First-principles data

Formula	Symmetry	Method	per-atom electron population of the occupied Y(4d) states	DOS-weighted average of E − EF over occupied Y 4d states [eV]	per-atom electron population of the occupied Sn(5s) states	DOS-weighted average of E − EF over occupied Sn 5s states [eV]	per-atom electron population of the occupied Sn(5p) states	DOS-weighted average of E − EF over occupied Sn 5p states [eV]
Y8Sn3Te4Se	R-3m, rhombohedral	r2SCAN+rVV10	2.0	-2.97	1.3	-7.56	3.3	-1.89